Computed values

crystal; symmetry; method; remark; result
CoZn; P4/mmm; r²SCAN; -; "cell volume V 24.10 Å³; number of atoms in the cell 2; volume per atom 12.05 Å³"
6R-lead iodide; No. 166; LDA; -; cell volume V (hexagonal axes, 9 atoms) 355.4 Å³
tetragonal CaCu₂SiO₄; No. 121; HSE; doubtful: it relaxed to a cell whose proportions differ from the given one's by over 8%; "cell volume V 193.1 Å³; number of formula units Z 2"
rhombohedral YIn₂AlO₆; No. 146; AM05; -; "cell volume V (hexagonal axes) 361.0 Å³; number of atoms in the cell 30; volume per atom 12.03 Å³"